DFT results

tetragonal In4GaP4As (I-4m2) / r2SCAN+D3(BJ)-ATM / unit cell volume 496.6 Å³ / number of formula units Z 2
ScInN2 (R-3m) / r2SCAN / unit cell volume (hexagonal axes) 143.9 Å³ / number of atoms in the cell 12
tetragonal Sr4Ga2C (I41/amd) / PBEsol / unit cell volume (28 atoms) 819.6 Å³
monoclinic Sc2Si2O7 (scandium disilicate) (P21/c) / SevenNet-0 (machine-learned potential) / unit cell volume (22 atoms) 257.9 Å³
hexagonal GdNiSb (P63/mmc) / PBE / unit cell volume (Z = 2) 130.8 Å³
cubic Ba3SiO (Pm-3m) / PBEsol / unit cell volume (Z = 1) 149.7 Å³ / volume per atom 29.93 Å³
IrAsS (Pca21) / r2SCAN+rVV10 / unit cell volume 194.5 Å³ / number of atoms in the cell 12
cubic RuNiZnGa (F-43m) / vdW-DF2 / unit cell volume 226.8 Å³ / number of formula units Z 4
Ba2SrCd2 (P-3m1) / HSE06 / unit cell volume 221.0 Å³ / number of formula units Z 1
tetragonal RaYMn2O5 (P4/mmm) / r2SCAN / unit cell volume (9 atoms) 118.4 Å³
tetragonal Sr15AcCr15AtO64 (P-4) / r2SCAN / unit cell volume 1350 Å³ / number of atoms in the cell 96
Si3N2O3 (Cmcm) / r2SCAN (remark: doubtful: it relaxed to a cell whose proportions differ from the given one's by over 8%) / unit cell volume 290.6 Å³ / number of atoms in the cell 32
MnFeNi6 (P4/mmm) / PBEsol / unit cell volume (8 atoms) 85.72 Å³
hexagonal Ag3PtGa3Ge2 (P-62m) / PET-MAD-S 1.6 (machine-learned potential) / unit cell volume (9 atoms) 157.8 Å³
B4CO4 (I-4) / PET-OMAD-S (machine-learned potential) / unit cell volume (18 atoms) 119.8 Å³
Cs2RhClBr5 (I4mm) / PET-OMat-S (machine-learned potential) / unit cell volume (18 atoms) 646.0 Å³ / volume per atom 35.89 Å³